Computed values

With HSE, we obtain for an O self-interstitial (Oᵢ) in minrecordite (C₂CaO₆Zn) (remark: further charges may be stable) a charge-state transition level (+/0) referenced to the VBM of 0.34 eV, a charge-state transition level (+/0) under the CBM of 5.84 eV, a charge-state transition level (0/2−) referenced to the VBM of 2.85 eV and a charge-state transition level (0/2−) under the CBM of 3.33 eV.

With HSE, we obtain for an interstitial H atom (Hᵢ) in bridgmanite (MgO₃Si) a charge-state transition level (+/−) referenced to the VBM of 6.00 eV and a charge-state transition level (+/−) under the CBM of 1.94 eV.

Calculations on As on Ga's site next to Zn on Ga's site in zinc-blende GaAs (F-43m) with HSE yield a charge-state transition level (+/0) referenced to the VBM of 0.76 eV, a charge-state transition level (+/0) under the CBM of 0.59 eV, a charge-state transition level (0/−) referenced to the VBM of 1.11 eV and a charge-state transition level (0/−) under the CBM of 0.23 eV.

With DD-RSH-CAM, we obtain for an interstitial H atom (Hᵢ) in thortveitite (O₇Sc₂Si₂) (#12) a charge-state transition level (+/−) referenced to the VBM of 6.06 eV and a charge-state transition level (+/−) under the CBM of 2.64 eV.

With HSE, we obtain for a Si monovacancy (V_{Si}) in AgAlSe₄Si (#82) (remark: further charges may be stable) a charge-state transition level (−/2−) referenced to the VBM of 1.95 eV, a charge-state transition level (−/2−) under the CBM of 0.99 eV, a charge-state transition level (2−/3−) referenced to the VBM of 2.15 eV, a charge-state transition level (2−/3−) under the CBM of 0.79 eV, a charge-state transition level (3−/4−) referenced to the VBM of 2.62 eV and a charge-state transition level (3−/4−) under the CBM of 0.32 eV.

With HSE, we obtain for In substituting for Cd (In_{Cd}) in AgCdCuSe₄Sn (#82) a charge-state transition level (+/0) referenced to the VBM of 0.61 eV and a charge-state transition level (+/0) under the CBM of 0.00 eV.

With HSE, we obtain for Cu vacancy in MgCuAs (P4/nmm) a charge-state transition level (0/−) referenced to the VBM of 0.00 eV and a charge-state transition level (0/−) under the CBM of 0.23 eV.

Calculations on C vacancy in C15H18N2O2S (P-1) (site 2i at 0.37 0.86 0.6) with r2SCAN+rVV10 with HSE06 band edges yield a charge-state transition level (+/0) referenced to the VBM of 0.04 eV and a charge-state transition level (+/0) under the CBM of 3.90 eV.

With r2SCAN+rVV10 with HSE06 band edges, we obtain for P substituting for Se (P_{Se}) in rubidium silver selenide RbAgSe₄ (#19) (on the 4a site, fractional coordinates 0.14, 0.36, 0.82) a charge-state transition level (+/0) referenced to the VBM of 0.48 eV, a charge-state transition level (+/0) under the CBM of 1.47 eV, a charge-state transition level (0/−) referenced to the VBM of 1.03 eV and a charge-state transition level (0/−) under the CBM of 0.91 eV.

With HSE, we obtain for As on Al's site in amorphous AlN (mean over sites) (remark: this method failed its lab check in oxides; a learned potential made the glass) a charge-state transition level (2+/0) referenced to the VBM of 1.48 eV and a charge-state transition level (2+/0) under the CBM of 2.04 eV.

Calculations on O substituting for F (O_{F}) in rutile F₂Mg (#136) with HSE yield a charge-state transition level (+/0) referenced to the VBM of 1.29 eV, a charge-state transition level (+/0) under the CBM of 8.19 eV, a charge-state transition level (0/−) referenced to the VBM of 5.20 eV and a charge-state transition level (0/−) under the CBM of 4.27 eV.

With r2SCAN with HSE06 band edges, we obtain for an interstitial H atom (Hᵢ) in Bi₁₀O₂₄Se₃ (#5) a charge-state transition level (+/−) referenced to the VBM of 1.83 eV and a charge-state transition level (+/−) under the CBM of 2.07 eV.

With HSE, we obtain for an interstitial Ti atom (Tiᵢ) in B1 MgO (remark: further charges may be stable) a charge-state transition level (+/0) referenced to the VBM of 5.90 eV and a charge-state transition level (+/0) under the CBM of 0.64 eV.

Calculations on interstitial O in SrGeTeO6 (P312) with r2SCAN with HSE06 band edges yield a charge-state transition level (+/0) referenced to the VBM of 1.79 eV and a charge-state transition level (+/0) under the CBM of 3.34 eV.

Calculations on a S monovacancy (V_{S}) in B₄CaS₇ (#31) (on the 4b lattice site at 0.12, 0.33, 0.47) with HSE (remark: further charges may be stable) yield a charge-state transition level (2+/0) referenced to the VBM of 2.12 eV, a charge-state transition level (2+/0) under the CBM of 1.66 eV, a charge-state transition level (0/−) referenced to the VBM of 2.34 eV, a charge-state transition level (0/−) under the CBM of 1.44 eV, a charge-state transition level (−/2−) referenced to the VBM of 2.57 eV and a charge-state transition level (−/2−) under the CBM of 1.20 eV.

Calculations on S on N's site in rock-salt YN (Fm-3m) with HSE (remark: further charges may be stable) yield a charge-state transition level (+/0) referenced to the VBM of 1.10 eV and a charge-state transition level (+/0) under the CBM of 0.00 eV.

Calculations on an interstitial H atom (Hᵢ) in brownmillerite Al₂Ca₂O₅ with HSE yield a charge-state transition level (+/−) referenced to the VBM of 2.98 eV and a charge-state transition level (+/−) under the CBM of 2.38 eV.

With HSE, we obtain for F substituting for C (F_{C}) in 4H-CSi (Wyck. 2b, frac. coords. 1/3 2/3 0.44) (remark: further charges may be stable) a charge-state transition level (3+/+) referenced to the VBM of 1.23 eV, a charge-state transition level (3+/+) under the CBM of 1.91 eV, a charge-state transition level (+/0) referenced to the VBM of 2.85 eV and a charge-state transition level (+/0) under the CBM of 0.29 eV.

Calculations on Te on the Sb site (Te_{Sb}) in AlSbTeZn (#160) with r2SCAN+rVV10 with HSE06 band edges yield a charge-state transition level (+/−) referenced to the VBM of 1.75 eV and a charge-state transition level (+/−) under the CBM of 0.30 eV.

With r2SCAN with HSE06 band edges, we obtain for a Mg self-interstitial (Mgᵢ) in magnesium bismuth nitride Mg₃BiN (#221) (remark: further charges may be stable) a charge-state transition level (2+/+) referenced to the VBM of 1.25 eV, a charge-state transition level (2+/+) under the CBM of 0.02 eV, a charge-state transition level (+/0) referenced to the VBM of 1.26 eV and a charge-state transition level (+/0) under the CBM of 0.00 eV.

With DD-RSH-CAM, we obtain for an O monovacancy (V_{O}) in C₂CsO₆Sm (#15) (Wyckoff position 8f (0.24, 0.47, 0.37)) (remark: 4f levels left out) a charge-state transition level (2+/0) referenced to the VBM of 4.79 eV, a charge-state transition level (2+/0) under the CBM of 4.00 eV, a charge-state transition level (0/−) referenced to the VBM of 7.58 eV, a charge-state transition level (0/−) under the CBM of 1.22 eV, a charge-state transition level (−/2−) referenced to the VBM of 8.46 eV and a charge-state transition level (−/2−) under the CBM of 0.33 eV.

Calculations on Hg vacancy in Cu2HgSiTe2S2 (C2) with DD-RSH-CAM yield a charge-state transition level (−/2−) referenced to the VBM of 0.59 eV and a charge-state transition level (−/2−) under the CBM of 0.70 eV.

With r2SCAN+rVV10 with HSE06 band edges, we obtain for As substituting for S (As_{S}) in zirconium sulfide ZrS₃ (#63) (Wyckoff site 8g, x = 0.2, y = 0.91, z = 0.25) a charge-state transition level (3+/2+) referenced to the VBM of 0.19 eV, a charge-state transition level (3+/2+) under the CBM of 1.63 eV, a charge-state transition level (2+/+) referenced to the VBM of 0.35 eV, a charge-state transition level (2+/+) under the CBM of 1.47 eV, a charge-state transition level (+/0) referenced to the VBM of 0.79 eV and a charge-state transition level (+/0) under the CBM of 1.03 eV.

Calculations on Li on Zn's site in ZnBeSi2N4 (I-4) with HSE (remark: further charges may be stable) yield a charge-state transition level (0/−) referenced to the VBM of 0.77 eV and a charge-state transition level (0/−) under the CBM of 4.02 eV.

With HSE, we obtain for S substituting for N (S_{N}) in B₂H₁₀LiN₂Na (#2) (2i site at (0.11, 0.76, 0.14)) a charge-state transition level (+/−) referenced to the VBM of 3.92 eV and a charge-state transition level (+/−) under the CBM of 1.64 eV.

Calculations on the vacancy–F complex (V_{Ga}–Fᵢ) in hexagonal GaN with HSE (remark: v_Ga–F_i(-4) may not be converged; v_Ga–F_i can rearrange into a lower defect) yield a charge-state transition level (2−/4−) referenced to the VBM of 2.97 eV and a charge-state transition level (2−/4−) under the CBM of 0.22 eV.

Calculations on Ti substituting for Ta (Ti_{Ta}) in Dion–Jacobson Ba₂CsO₁₀Ta₃ (Wyckoff position 1d (0.5, 0.5, 0.5)) with HSE (remark: further charges may be stable) yield a charge-state transition level (0/−) referenced to the VBM of 0.78 eV and a charge-state transition level (0/−) under the CBM of 2.60 eV.

Calculations on a Cl monovacancy (V_{Cl}) in ClCuHgS (#51) (crystallographic site 2e, x/a = 0.25, y/b = 0, z/c = 0.06) with DD-RSH-CAM yield a charge-state transition level (+/−) referenced to the VBM of 1.90 eV and a charge-state transition level (+/−) under the CBM of 1.01 eV.

Calculations on I on Se's site in Th2Se5 (Pbcn) (site 4c at 0 0.75 0.25) with HSE (remark: further charges may be stable) yield a charge-state transition level (+/0) referenced to the VBM of 1.36 eV and a charge-state transition level (+/0) under the CBM of 0.00 eV.

With DD-RSH-CAM, we obtain for Li substituting for Mg (Li_{Mg}) in Mg₂OSe (#59) (on the 2a site, fractional coordinates 0.25, 0.25, 0.17) a charge-state transition level (0/−) referenced to the VBM of 0.05 eV and a charge-state transition level (0/−) under the CBM of 4.23 eV.

With DD-RSH-CAM, we obtain for Pt on Ti's site in rutile TiO2 (P42/mnm) a charge-state transition level (−/2−) referenced to the VBM of 3.54 eV and a charge-state transition level (−/2−) under the CBM of 0.53 eV.

Calculations on an interstitial H atom (Hᵢ) in ordered Ga₀.₂₅Al₀.₇₅N (#31) with r2SCAN with HSE06 band edges yield a charge-state transition level (+/−) referenced to the VBM of 3.14 eV and a charge-state transition level (+/−) under the CBM of 1.83 eV.